Calculated properties

hexagonal Y3Mg3RhGa2 (space group P-62m)
functional: r2SCAN meta-GGA
reflectivity for light of wavelength 450 nm: 44 %
reflectivity for light of wavelength 550 nm: 62 %
reflectivity for light of wavelength 633 nm: 55 %
reflectivity for light of wavelength 650 nm: 54 %

trigonal SnSb11 (space group P3m1)
functional: r2SCAN+rVV10
real permittivity ε′ at 633 nm: -14
imaginary dielectric function ε_2(633 nm): 51

LaGaAl (space group P-6m2)
functional: r2SCAN meta-GGA
La 5d partial density of states at the Fermi level per eV per La atom: 0.94
La 4f partial density of states at the Fermi level per eV per La atom: 0.058
Ga 4s partial density of states at the Fermi level per eV per Ga atom: 0.008
Ga 4p partial density of states at the Fermi level per eV per Ga atom: 0.22
Al 3p partial density of states at the Fermi level per eV per Al atom: 0.23

monoclinic Ag4CdSi2S7 (space group Cc)
functional: r2SCAN meta-GGA
Si–S nearest-neighbor distance: 2.09 Å
Ag–S nearest-neighbor distance: 2.47 Å
Cd–S nearest-neighbor distance: 2.53 Å